First-principles data

Q: What does r2SCAN give for the (Hᵢ + Vac_{Al}) complex in alpha-Al₂O₃ (#167) (remark: the host may rearrange around v_Al–H_i(+1); v_Al can rearrange into a lower defect)?
A: The binding energy (Vac_{Al} (q = 0) + Hᵢ (q = +1) -> (Vac_{Al}–Hᵢ) (q = +1), energy cost of separating the pair) is 1.83 eV.

Q: What does r2SCAN give for CaMo₂Ge₂C (#123)?
A: The product of resistivity and electron mean free path along the least favourable axis is 49.8 ×10⁻¹⁶ Ω m².

Task: estimate the r2SCAN with HSE06 band edges result for an Oᵢ center in α-PbO2-type GeO₂ (remark: further charges may be stable).
Answer: no. of unpaired electrons for defect charge +1 1 and no. of unpaired electrons for defect charge 0 0.00

Q: What does r2SCAN+rVV10 give for CsBaPaS₄ (#107)?
A: The average QTAIM atomic volume of Cs is 36.6 Å^3, the average QTAIM atomic volume of Ba is 30.9 Å^3, the average QTAIM atomic volume of Pa is 18.2 Å^3 and the average QTAIM atomic volume of S is 34.2 Å^3.

Task: estimate the HSE06 result for LiH₂C₅O₄ (#2).
Answer: calculated smallest direct band-gap energy Eg,dir 4.31 eV and calculated electronic band gap Eg with SOC included 4.24 eV

Task: estimate the r2SCAN result for an isolated Al solute atom in rutile-type IrO₂ (remark: it replaces Ir).
Answer: ΔH_soln (at solute saturation) 0.34 eV and relaxation volume ΔV_rel -5.1 Å³ per solute atom

Task: estimate the GAM result for CrSn₄ (#229) (in the CrAl₄ lattice).
Answer: frequency of the lowest Γ-point optical mode (negative values denote imaginary frequencies) -97.39 cm⁻¹

Task: estimate the r2SCAN+rVV10 result for C₈H₈Br₂N₂O₃ (#9).
Answer: b-axis hole mass mh,b 5.8 mₑ, hole effective mass perpendicular to the bc plane 6.4 mₑ and hole mass parallel to the c-axis 50 mₑ

Task: estimate the r2SCAN shifted to the HSE06 gap result for EuPS3 (P21/c).
Answer: refractive index for 589 nm light polarised at an angle of 49° to the a-axis 2.35, refractive index at 589 nm for light polarized along b 2.35 and refractive index (589 nm, 15° from c) 2.41

Q: What does ensemble Monte Carlo (on r2SCAN's valleys corrected by HSE06) give for Mg₇SiN₆ (#72)?
A: The average electron transit velocity for the first 50 nm traveled in a 100 kV/cm field at 600 K is 0.79 10⁷ cm/s and the 600 K electron drift velocity under an applied field of 100 kV/cm is 0.83 10⁷ cm/s.

Task: estimate the r2SCAN+rVV10 result for C₁₄H₁₈ClN₃O₄ (#2).
Answer: average QTAIM atomic volume of C 9.6 Å^3, average QTAIM atomic volume of H 4.4 Å^3, average QTAIM atomic volume of O 18.3 Å^3, average QTAIM atomic volume of N 12.2 Å^3 and average QTAIM atomic volume of Cl 34.9 Å^3

Task: estimate the r2SCAN+rVV10 result for LaLuS₃ (#62).
Answer: bulk modulus B 76 GPa

Task: estimate the HSE06 result for K₃ReH₆ (#225).
Answer: calculated smallest direct band-gap energy Eg,dir 1.52 eV

Q: What does r2SCAN+rVV10 shifted to the HSE06 gap give for BaSr₃Cl₈ (#221)?
A: The lowest photon energy with direct absorption coefficient α_dir ≥ 10 μm⁻¹ is 7.69 eV, the optical absorption coefficient for vertical transitions at a wavelength of 589 nm is 0.00 per μm and the limiting efficiency of a 0.5-micrometre-thick solar cell based on the direct absorption spectrum is 0.0 %.

Task: estimate the r2SCAN+rVV10 result for the P6/mmm ThNi₂(101̄0)/Fm3̄m hafnium carbide (100) interface.
Answer: W_sep 3.55 J/m2, d_min (film–substrate) 1.86 Å and ΔΦ (ThNi₂ relative to HfC) 0.13 eV

Task: estimate the HSE06 result for Ti₈FeCo₃In₄ (#1).
Answer: density of electronic states g(E) within roughly 0.4 eV on either side of the Fermi level 0.461 states/eV per atom

Q: What does r2SCAN+rVV10 with HSE06 band edges give for a Fm3̄m sodium chloride (100)/I4₁/a barium tungstate (001) heterostructure?
A: The Ev(NaCl) - Ev(BaWO₄) is 0.179 eV and the Ec(NaCl) - Ec(BaWO₄) is 0.649 eV.

Q: What does r2SCAN+U give for BaMoOF₄ (#57)?
A: The energy above the ground-state hull is 0.0 meV atom⁻¹ and the theoretical density is 5.17 g/cm³.

Task: estimate the HSE06 result for the (S_{N} + Ge_{Ga}) complex in wurtzite GaN.
Answer: binding energy (Fermi level at the valence band maximum, energy cost of separating the pair) -0.75 eV, binding energy (Fermi level in the middle of the gap, energy cost of separating the pair) -0.75 eV, binding energy (Fermi level at the conduction band minimum, energy cost of separating the pair) -0.75 eV and binding energy (neutral pair from neutral constituents, energy cost of separating the pair) -0.75 eV

Task: estimate the r2SCAN with HSE06 band edges result for a Vac_{Zn} center in CaZnOS (#186).
Answer: zero-phonon line energy E_ZPL for capture of an electron by the defect with charge -1 2.33 eV, lattice reorganization energy λ (e⁻ capture, initial q = -1) 0.64 eV, ⟨ħω⟩ (e⁻ capture, initial q = -1) 40 meV, Huang–Rhys factor (lower bound) for electron capture in the -1 charge state 16.1, classical barrier for nonradiative electron capture in the -1 charge state 1.11 eV and Eem (radiative e⁻ capture, initial charge -1) 1.69 eV

Task: estimate the r2SCAN result for the 193Ir Mössbauer parameters of Ir₄Al₈B (#142).
Answer: mean IS (vs. metallic Ir) 0.49 mm/s

Task: estimate the r2SCAN result for monoclinic ZrO₂.
Answer: Froehlich coupling parameter of the electron polaron 3.00, electron polaron stabilization energy 261 meV and polaronic electron mass 4.9 mₑ

Q: What does r2SCAN+SOC give for electrons in YF3 (P-3c1) (remark: The electrons are so heavy that they may hop rather than move in bands, which the calculation assumes)?
A: The S (600 K, doping 1e+18 cm⁻³) is -833 μV K⁻¹, the S (600 K, doping 1e+19 cm⁻³) is -635 μV K⁻¹, the S (600 K, doping 1e+20 cm⁻³) is -436 μV K⁻¹ and the S (600 K, doping 1e+21 cm⁻³) is -235 μV K⁻¹.

Task: estimate the HSE06 result for AgAlSnS₄ (#74).
Answer: calculated smallest direct band-gap energy Eg,dir 1.46 eV, calculated electronic band gap Eg with SOC included 1.41 eV and calculated direct band gap with SOC 1.44 eV